Calculated properties

Formula & Space group & Theory & Br 4p-band center vs. VBM (occupied states) [eV] \\
\hline
Pb3Se2Br2 & C2/m & r2SCAN+rVV10 & -2.66 \\